First-principles data

ordered Zr0.5Ti0.5 (space group Amm2), (010) face, terminated by Zr over Zr and 2 Ti
functional: DFT (r2SCAN)
mean in-plane tensile surface stress: 2.4 N/m

Ba2FeNi2N2 (space group Cmce), (110) face, terminated by BaNi over N
functional: DFT (r2SCAN)
mean in-plane tensile surface stress: 0.6 N/m

YPd2Al (space group P63/mmc), (10-10) face, terminated by half a layer of Al over YPd2
functional: DFT (r2SCAN)
mean in-plane tensile surface stress: 0.8 N/m

TlAgS (space group Pnma), (101) surface, ending in Ag over Tl2S
functional: DFT (r2SCAN)
mean in-plane tensile surface stress: -0.3 N/m

Ni7PtSi8 (space group P-1), (001) face, terminated by Ni3PtSi4 over Ni4Si4
functional: DFT (r2SCAN)
mean in-plane tensile surface stress: 0.2 N/m

Ba3Al5 (space group P63/mmc), (0001) surface, ending in half a plane of Ba over Al
functional: DFT (r2SCAN)
mean in-plane tensile surface stress: 0.3 N/m

CaZn2Ge2 (space group I4/mmm), (001) face, terminated by half a layer of Ca over Ge
functional: DFT (r2SCAN)
mean in-plane tensile surface stress: 2.4 N/m

SrRh2Ga2 (space group Fddd), (111) face, terminated by Sr over Ga
functional: DFT (r2SCAN)
mean in-plane tensile surface stress: 0.7 N/m